Computed values

With PBEsol, we obtain for ZrTe (P-6m2) a minimum optical phonon frequency ω_min at the Γ point (imaginary modes negative) of 207.8 cm⁻¹.

With PBEsol, we obtain for CsAu (Pm-3m) an elastic stiffness constant C44 of 11.00 GPa, a νH of 0.271, a polycrystalline longitudinal sound velocity of 1.849 km s⁻¹, an aggregate shear-wave velocity VS of 1.036 km s⁻¹ and a Debye temperature derived from elastic moduli of 104.3 K. In the lab, it shows a Debye temperature of 72 K (CsCl type, 4.2 K, from recoil-free fraction relative to metallic Au, at 1 bar, 197Au Mössbauer spectroscopy).